DFT results

formula; space group; functional; excess enthalpy over a mechanical mixture of F-43m InP and F-43m GaP [meV per atom]
luzonite-type InGa3P4; P-43m; GFN1-xTB (tight binding); -98.56